BaRu4Sn6 (space group I-42m, No. 121) by r²SCAN+rVV10 => cell volume 479.4 Å³, number of formula units Z 2
Ta2MoIr (space group P4/mmm, No. 123) by PET-OMat-S (machine-learned potential) => unit cell volume 66.53 Å³, number of formula units Z 1, volume per atom 16.63 Å³
B1 hafnium(III) nitride by SevenNet-l3i5 (machine-learned potential) => unit cell volume (8 atoms) 93.40 Å³
Ti4Zn (space group I4/mmm, No. 139) by DFT-HSE06 (remark: doubtful: it relaxed to a cell whose proportions differ from the given one's by over 8%) => unit cell volume (Z = 2) 166.6 Å³, volume per atom 16.66 Å³